r²SCAN+U run on Tl2CoGeO6 [R3] finished: distance to the convex hull = 47 meV per atom, ρ = 9.22 g/cm^3, E_form (SOC) = -1.228 eV atom⁻¹
HSE run on m-hafnium(IV) oxide, defect pair of a Sr-on-Hf substitution and a Sn-on-Hf substitution (remark: the host may rearrange around Sn_Hf–Sr_Hf(0); the host may rearrange around Sr_Hf(0)) finished: binding energy (neutral pair from neutral constituents, positive means attraction) = 0.43 eV